Computed values

- Al5P2As2Sb [R3m]: PBEsol formation energy per atom -0.39 eV per atom
- Co2MnNiB2 [Fmm2]: r2SCAN+rVV10 formation energy per atom -0.32 eV per atom
- GaBNSb [P3m1]: r2SCAN+rVV10 formation energy per atom 0.12 eV per atom
- Sr3B2O6 [R-3c]: MS1 formation energy per atom -2.98 eV per atom